Simulation summary

PaCaNaS4 (space group Imma) by r2SCAN+rVV10 shifted to the HSE06 gap => onset of direct absorption at 1 per μm 3.10 eV, computed onset above band gap 0.23 eV, onset of direct absorption at 10 per μm 3.41 eV, direct absorption at 589 nm 0.00 per μm, efficiency of an ideal solar cell 0.5 μm thick by direct absorption 3.4 %
MgGe3Br8 (space group R-3m) by r2SCAN+rVV10 shifted to the HSE06 gap => onset of direct absorption at 1 per μm 3.45 eV, computed onset above band gap 0.22 eV, onset of direct absorption at 10 per μm 3.79 eV, direct absorption at 589 nm 0.00 per μm, efficiency of an ideal solar cell 0.5 μm thick by direct absorption 1.4 %
HfHo2Cs2S6 (space group C2/m) by r2SCAN+rVV10 shifted to the HSE06 gap (remark: 4f levels left out) => onset of direct absorption at 1 per μm 3.64 eV, computed onset above band gap 0.73 eV, onset of direct absorption at 10 per μm 3.83 eV, direct absorption at 589 nm 0.00 per μm, efficiency of an ideal solar cell 0.5 μm thick by direct absorption 0.7 %
C17H12N2 (space group P-1) by r2SCAN+rVV10 shifted to the HSE06 gap => onset of direct absorption at 1 per μm 3.64 eV, computed onset above band gap 0.09 eV, onset of direct absorption at 10 per μm 3.76 eV, direct absorption at 589 nm 0.00 per μm, efficiency of an ideal solar cell 0.5 μm thick by direct absorption 0.7 %
Eu2GeI6 (space group P-31m) by r2SCAN+rVV10 shifted to the HSE06 gap => onset of direct absorption at 1 per μm 3.10 eV, computed onset above band gap 0.11 eV, onset of direct absorption at 10 per μm 3.51 eV, direct absorption at 589 nm 0.00 per μm, efficiency of an ideal solar cell 0.5 μm thick by direct absorption 3.3 %
FeMn2F6 (space group P4_2/mnm) by r2SCAN+U shifted to the HSE06 gap => onset of direct absorption at 1 per μm 5.09 eV, computed onset above band gap 1.59 eV, onset of direct absorption at 10 per μm 6.64 eV, direct absorption at 589 nm 0.00 per μm, efficiency of an ideal solar cell 0.5 μm thick by direct absorption 0.0 %
LN-type SnZnO3 by r2SCAN shifted to the HSE06 gap => onset of direct absorption at 1 per μm 3.72 eV, computed onset above band gap 0.58 eV, onset of direct absorption at 10 per μm 4.40 eV, direct absorption at 589 nm 0.00 per μm, efficiency of an ideal solar cell 0.5 μm thick by direct absorption 0.8 %
ZrSmF7 (space group P2_1/c) by r2SCAN shifted to the HSE06 gap (remark: 4f levels left out) => onset of direct absorption at 1 per μm 8.74 eV, computed onset above band gap 0.11 eV, onset of direct absorption at 10 per μm 8.91 eV, direct absorption at 589 nm 0.00 per μm, efficiency of an ideal solar cell 0.5 μm thick by direct absorption 0.0 %
ScCaCsF6 (space group Imma) by r2SCAN shifted to the HSE06 gap => onset of direct absorption at 1 per μm 8.49 eV, computed onset above band gap 0.12 eV, onset of direct absorption at 10 per μm 8.93 eV, direct absorption at 589 nm 0.00 per μm, efficiency of an ideal solar cell 0.5 μm thick by direct absorption 0.0 %
W2ZrO8 (space group P-3m1) by r2SCAN+rVV10 shifted to the HSE06 gap => onset of direct absorption at 1 per μm 5.13 eV, computed onset above band gap 0.09 eV, onset of direct absorption at 10 per μm 5.52 eV, direct absorption at 589 nm 0.00 per μm, efficiency of an ideal solar cell 0.5 μm thick by direct absorption 0.0 %
Np4LiO12 (space group P-1) by r2SCAN shifted to the HSE06 gap => onset of direct absorption at 1 per μm 3.03 eV, computed onset above band gap 0.28 eV, onset of direct absorption at 10 per μm 4.54 eV, direct absorption at 589 nm 0.00 per μm, efficiency of an ideal solar cell 0.5 μm thick by direct absorption 3.5 %
C4H10Cl4S2Te (space group P2_1) by r2SCAN+rVV10 shifted to the HSE06 gap => onset of direct absorption at 1 per μm 3.14 eV, computed onset above band gap 0.01 eV, onset of direct absorption at 10 per μm 3.19 eV, direct absorption at 589 nm 0.00 per μm, efficiency of an ideal solar cell 0.5 μm thick by direct absorption 3.1 %
KBaVO4 (space group Pnma) by r2SCAN shifted to the HSE06 gap => onset of direct absorption at 1 per μm 5.65 eV, computed onset above band gap 0.01 eV, onset of direct absorption at 10 per μm 5.73 eV, direct absorption at 589 nm 0.00 per μm, efficiency of an ideal solar cell 0.5 μm thick by direct absorption 0.0 %
VZnF6 (space group P-1) by r2SCAN+U shifted to the HSE06 gap => onset of direct absorption at 1 per μm 3.36 eV, computed onset above band gap 0.09 eV, onset of direct absorption at 10 per μm 5.41 eV, direct absorption at 589 nm 0.00 per μm, efficiency of an ideal solar cell 0.5 μm thick by direct absorption 1.1 %
In(NH3)F3 (space group Aem2) by r2SCAN+rVV10 shifted to the HSE06 gap => onset of direct absorption at 1 per μm 6.81 eV, computed onset above band gap 0.51 eV, onset of direct absorption at 10 per μm 7.49 eV, direct absorption at 589 nm 0.00 per μm, efficiency of an ideal solar cell 0.5 μm thick by direct absorption 0.0 %
V4MnO12 (space group P1) by r2SCAN+U shifted to the HSE06 gap => onset of direct absorption at 1 per μm 3.06 eV, computed onset above band gap 0.07 eV, onset of direct absorption at 10 per μm 3.54 eV, direct absorption at 589 nm 0.00 per μm, efficiency of an ideal solar cell 0.5 μm thick by direct absorption 3.8 %
CH6F6N3P (space group R-3m) by r2SCAN+rVV10 shifted to the HSE06 gap => onset of direct absorption at 1 per μm 7.18 eV, computed onset above band gap 0.10 eV, onset of direct absorption at 10 per μm 7.40 eV, direct absorption at 589 nm 0.00 per μm, efficiency of an ideal solar cell 0.5 μm thick by direct absorption 0.0 %
LaAgMo2O8 (space group P-3m1) by r2SCAN shifted to the HSE06 gap => onset of direct absorption at 1 per μm 4.75 eV, computed onset above band gap 0.00 eV, onset of direct absorption at 10 per μm 4.77 eV, direct absorption at 589 nm 0.00 per μm, efficiency of an ideal solar cell 0.5 μm thick by direct absorption 0.0 %
C12H20N2O2 (space group C2/c) by r2SCAN+rVV10 shifted to the HSE06 gap => onset of direct absorption at 1 per μm 4.70 eV, computed onset above band gap 1.37 eV, onset of direct absorption at 10 per μm 6.09 eV, direct absorption at 589 nm 0.00 per μm, efficiency of an ideal solar cell 0.5 μm thick by direct absorption 0.0 %
Sn3Zn2O8 (space group C2/m) by r2SCAN shifted to the HSE06 gap => onset of direct absorption at 1 per μm 3.31 eV, computed onset above band gap 0.18 eV, onset of direct absorption at 10 per μm 4.47 eV, direct absorption at 589 nm 0.00 per μm, efficiency of an ideal solar cell 0.5 μm thick by direct absorption 2.0 %
LuNaAs2O7 (space group C2) by r2SCAN shifted to the HSE06 gap => onset of direct absorption at 1 per μm 5.82 eV, computed onset above band gap 0.14 eV, onset of direct absorption at 10 per μm 6.75 eV, direct absorption at 589 nm 0.00 per μm, efficiency of an ideal solar cell 0.5 μm thick by direct absorption 0.0 %
TiSbO3Cl (space group C2/m) by r2SCAN+rVV10 shifted to the HSE06 gap => onset of direct absorption at 1 per μm 3.03 eV, computed onset above band gap 0.28 eV, onset of direct absorption at 10 per μm 3.32 eV, direct absorption at 589 nm 0.00 per μm, efficiency of an ideal solar cell 0.5 μm thick by direct absorption 3.8 %
C16H15N2O3P (space group P-1) by r2SCAN+rVV10 shifted to the HSE06 gap => onset of direct absorption at 1 per μm 3.74 eV, computed onset above band gap 0.07 eV, onset of direct absorption at 10 per μm 4.43 eV, direct absorption at 589 nm 0.00 per μm, efficiency of an ideal solar cell 0.5 μm thick by direct absorption 0.4 %
V2U2O11 (space group P2_1/c) by r2SCAN shifted to the HSE06 gap => onset of direct absorption at 1 per μm 4.39 eV, computed onset above band gap 0.17 eV, onset of direct absorption at 10 per μm 4.85 eV, direct absorption at 589 nm 0.00 per μm, efficiency of an ideal solar cell 0.5 μm thick by direct absorption 0.0 %
MnSr2Ge2O7 melilite by r2SCAN+U shifted to the HSE06 gap => onset of direct absorption at 1 per μm 3.75 eV, computed onset above band gap 0.30 eV, onset of direct absorption at 10 per μm 6.08 eV, direct absorption at 589 nm 0.00 per μm, efficiency of an ideal solar cell 0.5 μm thick by direct absorption 0.6 %
K2CoCr4O14·2H2O (space group P-1) by r2SCAN+U shifted to the HSE06 gap => onset of direct absorption at 1 per μm 2.98 eV, computed onset above band gap 0.03 eV, onset of direct absorption at 10 per μm 3.08 eV, direct absorption at 589 nm 0.00 per μm, efficiency of an ideal solar cell 0.5 μm thick by direct absorption 4.8 %
K2Na2P4O12·2H2O (space group P-1) by r2SCAN shifted to the HSE06 gap => onset of direct absorption at 1 per μm 7.95 eV, computed onset above band gap 0.63 eV, onset of direct absorption at 10 per μm 9.05 eV, direct absorption at 589 nm 0.00 per μm, efficiency of an ideal solar cell 0.5 μm thick by direct absorption 0.0 %
GaGe3Cl7 (space group C2/m) by r2SCAN+rVV10 shifted to the HSE06 gap => onset of direct absorption at 1 per μm 3.24 eV, computed onset above band gap 0.23 eV, onset of direct absorption at 10 per μm 3.39 eV, direct absorption at 589 nm 0.00 per μm, efficiency of an ideal solar cell 0.5 μm thick by direct absorption 2.4 %
HoErO2CN2 (space group P3m1) by r2SCAN shifted to the HSE06 gap (remark: 4f levels left out) => onset of direct absorption at 1 per μm 6.07 eV, computed onset above band gap 0.85 eV, onset of direct absorption at 10 per μm 6.42 eV, direct absorption at 589 nm 0.00 per μm, efficiency of an ideal solar cell 0.5 μm thick by direct absorption 0.0 %
RhSrF5 (space group P2_1/c) by r2SCAN shifted to the HSE06 gap => onset of direct absorption at 1 per μm 3.87 eV, computed onset above band gap 0.06 eV, onset of direct absorption at 10 per μm 4.08 eV, direct absorption at 589 nm 0.00 per μm, efficiency of an ideal solar cell 0.5 μm thick by direct absorption 0.1 %
SiO2 (space group Cmc2_1) by r2SCAN shifted to the HSE06 gap => onset of direct absorption at 1 per μm 9.19 eV, computed onset above band gap 1.61 eV, onset of direct absorption at 10 per μm 9.52 eV, direct absorption at 589 nm 0.00 per μm, efficiency of an ideal solar cell 0.5 μm thick by direct absorption 0.0 %
MnKF4 (space group P2_1/c) by r2SCAN+U shifted to the HSE06 gap => onset of direct absorption at 1 per μm 3.73 eV, computed onset above band gap 0.01 eV, onset of direct absorption at 10 per μm 4.17 eV, direct absorption at 589 nm 0.00 per μm, efficiency of an ideal solar cell 0.5 μm thick by direct absorption 0.5 %